[PBEsol] Sr2ScAlO6 (Fm-3m): volume of the conventional unit cell = 486.4 Å³, number of formula units Z = 4
[PBE] orthorhombic hafnium zirconium tantalum oxide (Hf2ZrTaO8) (Pmm2, orthorhombic): volume of the conventional unit cell (Z = 1) = 134.1 Å³
[PBE] cubic Be4Se3S (P-43m, cubic): volume of the conventional unit cell = 133.4 Å³, number of atoms in the cell = 8, volume per atom = 16.68 Å³
[BLYP] tetragonal intermetallic SrZn2 (I41/amd, tetragonal): volume of the conventional unit cell = 330.1 Å³, number of atoms in the cell = 12
[r2SCAN+rVV10] trigonal TeSe2 (P-3, trigonal): volume of the conventional unit cell = 249.6 Å³, number of formula units Z = 3
[r2SCAN+rVV10] monoclinic Ga2Te2BrCl (Cm, monoclinic): volume of the conventional unit cell = 379.8 Å³, number of atoms in the cell = 12
[r²SCAN] Ta6ReAu (Pm-3): volume of the conventional unit cell (8 atoms) = 139.2 Å³, volume per atom = 17.40 Å³
[rVV10] MgAt2 (P42/nmc): volume of the conventional unit cell = 259.3 Å³, number of formula units Z = 2
[r²SCAN] Ag3CrF7 (Cm): volume of the conventional unit cell = 296.6 Å³, number of formula units Z = 2, volume per atom = 13.48 Å³
[r2SCAN+rVV10] monoclinic PbGe2Br6 (C2/m, monoclinic): volume of the conventional unit cell (18 atoms) = 564.3 Å³, volume per atom = 31.35 Å³
[r²SCAN] NaCdAs (Pnma): volume of the conventional unit cell (Z = 4) = 271.8 Å³, volume per atom = 22.65 Å³
[PET-MAD-S 1.6+D3(BJ) (machine-learned potential)] monoclinic Na4H4Cl5F3 (Cm, monoclinic): volume of the conventional unit cell = 540.9 Å³, number of atoms in the cell = 32
[r²SCAN] orthorhombic yttrium scandium copper silicide (Y2ScCu4Si4) (Immm, orthorhombic): volume of the conventional unit cell (Z = 2) = 355.7 Å³, volume per atom = 16.17 Å³
[HISS] tetragonal scandium iron zinc germanide (Sc2FeZn4Ge2) (I4/mmm, tetragonal) (remark: doubtful): volume of the conventional unit cell = 311.5 Å³, number of formula units Z = 2, volume per atom = 17.30 Å³
[r²SCAN] triclinic manganese vanadium oxide (Mn3V3O8) (P-1, triclinic): volume of the conventional unit cell (Z = 1) = 152.7 Å³
[rev-vdW-DF2] PdPtSn2S8 (P-1): volume of the conventional unit cell (Z = 1) = 248.5 Å³
[CHGNet 0.3.0 (machine-learned potential)] CaCd2As2 (P-3m1): volume of the conventional unit cell = 124.6 Å³, number of atoms in the cell = 5, volume per atom = 24.93 Å³
[PBEsol] tetragonal manganese iron hafnium silicide (MnFeHfSi2) (I-4m2, tetragonal): volume of the conventional unit cell = 135.6 Å³, number of atoms in the cell = 10
[PBEsol] Hg3MgSeTe3 (Pmm2): volume of the conventional unit cell = 262.0 Å³, number of formula units Z = 1
[r²SCAN] CuZnS2 (P3m1): volume of the conventional unit cell (4 atoms) = 73.63 Å³
[r²SCAN] cubic TlSe (thallium monoselenide) (Fm-3m, cubic): volume of the conventional unit cell = 217.6 Å³, number of atoms in the cell = 8
[LDA] SnTe3 (Cmcm) (remark: doubtful: it relaxed to a cell whose proportions differ from the given one's by over 8%): volume of the conventional unit cell (Z = 4) = 486.1 Å³, volume per atom = 30.38 Å³
[MACE-MPA-0 (machine-learned potential)] Bi2O2Te (I4/mmm): volume of the conventional unit cell (10 atoms) = 205.7 Å³
[r2SCAN+rVV10] monoclinic zirconium nickel aluminum antimonide (Zr2Ni4AlSb) (C2/m, monoclinic): volume of the conventional unit cell (Z = 2) = 240.6 Å³, volume per atom = 15.04 Å³